Calculated properties

Q: What does r2SCAN meta-GGA give for L21 TmPd₂Sn?
A: The free-carrier plasma frequency is 4.8 eV, the vF,rms is 0.62 ×10⁶ m/s, the logarithmic average phonon frequency ω_log is 6.0 meV, the Allen–Dynes root-mean-square phonon frequency ω2 is 7.6 meV, the λ⟨ω²⟩ is 57 meV² and the energy below which phonons contribute 50% of the EPC constant λ is 5.5 meV.

Task: estimate the r2SCAN meta-GGA result for La₂Mg₄NiCu (#38).
Answer: plasma frequency along the a axis 2.7 eV, b-axis plasma energy 3.7 eV and Drude plasma energy ħω_p in the c direction 2.3 eV

Q: What does PBEsol + SOC give for 4H-Au (P63/mmc)?
A: The free-carrier plasma frequency is 8.3 eV, the vF,rms is 1.20 ×10⁶ m/s, the total DOS at the Fermi level (both spins) is 0.31 per eV per atom, the dimensionless electron–phonon coupling (EPC) strength λ is 0.22, the λtr is 0.21 and the λtr-weighted median phonon energy is 8.9 meV.
Experiment gives Au (Fm-3m) a plasma energy of 9.01 eV (unscreened Drude value) and an electron–phonon coupling constant of 0.13 (femtosecond pump-probe reflectivity).

Q: What does PBEsol + SOC give for Sc₂Ga₂Te (#166)?
A: The plasma frequency along the a axis is 2.6 eV and the Drude plasma energy ħω_p in the c direction is 2.9 eV.

Q: What does r2SCAN meta-GGA give for Sc₂RuIn (#123)?
A: The plasma frequency along the a axis is 3.7 eV and the Drude plasma energy ħω_p in the c direction is 5.3 eV.